Bi6CoO12 [P-1] by r²SCAN => MFP below which phonons contribute 50% of κ_lat at 300 K (r²SCAN, BTE) 9.3 nm, fractional four-phonon contribution to the inverse lifetime of heat-carrying phonons at 300 K from Boltzmann transport theory at the r2SCAN level 19.0 %